r2SCAN meta-GGA gives LiAgAlInS4 in I-4 a unit cell volume (Z = 2) of 352.2 Å³.
revPBE+D3 gives GdMnO3 in Pnma a unit cell volume (20 atoms) of 228.8 Å³.
r2SCANh gives KCuO2 in Cmcm a unit cell volume of 273.3 Å³ and a number of atoms in the cell of 16.
GGA-PBEsol predicts that In5AlN6 in P-4m2 has a unit cell volume of 174.6 Å³ and a number of atoms in the cell of 12.
WC gives Ca2C in Fm-3m a unit cell volume (12 atoms) of 240.5 Å³.
PET-OMat-S (machine-learned potential) gives NbWO5 in C2/c a unit cell volume of 361.5 Å³ and a number of formula units Z of 4.
r2SCAN meta-GGA gives Na2MgPaS4 in P2/m a unit cell volume (Z = 1) of 173.4 Å³.
LAK gives LiAt in F-43m a unit cell volume (Z = 4) of 298.4 Å³.
MACE-MPA-0 (machine-learned potential) predicts that BaNdMn2O6 in P4/mmm has a unit cell volume (Z = 1) of 122.8 Å³ and a volume per atom of 12.28 Å³.
r2SCAN+U predicts that NaSmVO4 in P-421m has a unit cell volume (Z = 4) of 345.2 Å³ and a volume per atom of 12.33 Å³.
GGA-PBEsol gives L12 TiRh3 a unit cell volume (4 atoms) of 54.86 Å³ and a volume per atom of 13.71 Å³.
r2SCAN meta-GGA gives V2Sn in I4/mmm a unit cell volume (6 atoms) of 94.24 Å³.
PET-OMAD-S (machine-learned potential) predicts that T-YTaO4 in I41/a has a unit cell volume of 290.4 Å³ and a number of formula units Z of 4.
TM gives CsCl-type RhZn a unit cell volume of 26.49 Å³ and a number of formula units Z of 1.
r2SCAN meta-GGA gives VRh2 in Cmcm a unit cell volume of 162.8 Å³, a number of atoms in the cell of 12 and a volume per atom of 13.57 Å³.
GFN1-xTB (tight binding) predicts that 3R-WS2 in R3m has a unit cell volume (hexagonal axes, 9 atoms) of 152.5 Å³.